| Formula | Symmetry | System | Method | Remark | Cleaving energy [J/m²] |
|---|---|---|---|---|---|
| Ga1 S1 Se1 Tl1 | P3m1, #156 | two-dimensional crystal, 4-layer | PBE+D3(BJ) | - | 0.34 |
| Pt4SSe7 | Pm | sheet, 1 layer | r2SCAN+D3(BJ) | - | 0.42 |
| Sb4Se3Te3 | Cm | sheet, 2 layers | PBE+D3(BJ) | - | 0.43 |
| Hf1 Nb1 S4 | P2/m, #10 | two-dimensional crystal, 3-layer | PBE+D3(BJ) | - | 0.54 |
| Cr1 P1 S4 | C2/m, #12 | two-dimensional crystal, 2-layer | rev-vdW-DF2 | - | 0.31 |
| HfSnS2Se2 | Pm | sheet, 1 layer | PBE+D3(BJ) | - | 0.35 |
| tetradymite-type Bi2Te2Se | R-3m | sheet, 2 layers | vdW-DF2 | - | 0.25 |
| S4 Sn1 Ti1 | C2/m, #12 | two-dimensional crystal, 2-layer | PBE+D3(BJ) | - | 0.42 |
| Pt2 S1 Te1 | R3m, #160 | two-dimensional crystal, 1-layer slab | LDA | - | 0.67 |
| W2S3Se | Pm | sheet, 1 layer | MACE-MPA-0+D3(BJ) (machine-learned potential) | - | 0.54 |
| Nb1 S3 Se1 Sn1 | Pm, #6 | two-dimensional crystal, 2-layer | LDA | doubtful: it includes the strain energy of another functional's geometry | 0.30 |
| Ga2 S1 Se1 | P-3m1, #164 | two-dimensional crystal, 1-layer slab | MACE-MPA-0+D3(BJ) (machine-learned potential) | - | 0.33 |
| Bi1 S3 Sb1 | R3m, #160 | two-dimensional crystal, 2-layer | PET-OMat-S+D3(BJ) (machine-learned potential) | - | 0.32 |
| 1T-TiSSe | P3m1 | sheet, 2 layers | GGA-PBEsol | doubtful: it includes the strain energy of another functional's geometry | 0.10 |
| Bi1 Sb1 Te3 | P2/m, #10 | two-dimensional crystal, 2-layer | PET-OMat-S+D3(BJ) (machine-learned potential) | - | 0.40 |
| S2 Ta1 | R-3m, #166 | two-dimensional crystal, 3-layer | PBE+D3(BJ) | - | 0.59 |
| S1 Se1 Sn1 | Cm, #8 | two-dimensional crystal, 1-layer slab | PBE+D3(BJ) | - | 0.33 |
| Mo2 S1 Se3 | Cm, #8 | two-dimensional crystal, 1-layer slab | PBE+D3(BJ) | - | 0.54 |
| Hf1 Se1 Te1 | P3m1, #156 | two-dimensional crystal, 1-layer slab | PBE+D3(BJ) | - | 0.46 |
| Ga1 Sb1 Se2 Te1 | R3m, #160 | two-dimensional crystal, 1-layer slab | PBE+D3(BJ) | - | 0.47 |
| ε-GaSe | - | two-dimensional crystal, 4-layer | MACE-MPA-0+D3(BJ) (machine-learned potential) | - | 0.34 |
| Bi1 C2 Nb1 | R3m, #160 | two-dimensional crystal, 2-layer | PBE+D3(BJ) | - | 0.60 |
| Bi1 Sb1 Se1 Te2 | C2/m, #12 | two-dimensional crystal, 1-layer slab | PBE+D3(BJ) | - | 0.44 |
| beta-V2O5 | P21/m, #11 | two-dimensional crystal, 2-layer | PBE+D3(BJ) | - | 0.35 |
| Nb1 Sb1 Se4 | P2/m, #10 | two-dimensional crystal, 1-layer slab | PBE+D3(BJ) | - | 0.46 |
| Al1 B1 C1 O1 | P3m1, #156 | two-dimensional crystal, 2-layer | rev-vdW-DF2 | - | 0.43 |
| Br3 Cl3 Cr2 | R3, #146 | two-dimensional crystal, 2-layer | rev-vdW-DF2 | - | 0.24 |
| WSeS | C2/m | sheet, 1 layer | r2SCAN+D3(BJ) | - | 0.45 |
| Se4 Sn1 Ti1 | P2/m, #10 | two-dimensional crystal, 1-layer slab | GGA-PBE | doubtful: it includes the strain energy of another functional's geometry | 0.03 |
| SiS2 | P21/c | sheet, 1 layer | PBE+D3(BJ) | - | 0.25 |
| As1 O4 P1 | Pnma, #62 | two-dimensional crystal, 2-layer | LDA | - | 0.99 |
| 2H-PbI2 | - | two-dimensional crystal, 1-layer slab | PBE+D3(BJ) | - | 0.20 |